DFT results

Ta2Fe [I4/mmm] / DFT-r2SCAN / unit cell volume 94.56 Å³ / number of formula units Z 2
triclinic Cl1 I1 Pb1 [P-1, triclinic] / rVV10 (remark: doubtful: it relaxed to a cell whose proportions differ from the given one's by over 8%) / unit cell volume (6 atoms) 215.7 Å³
tetragonal Ba2 Bi1 Cu2 Sb1 [P-4m2, tetragonal] / optB86b-vdW / conventional cell volume 355.0 Å³ / number of formula units Z 2
tetragonal La1 Sr4 Zn1 [P4/mmm, tetragonal] / r2SCAN+SOC / cell volume V (Z = 1) 259.5 Å³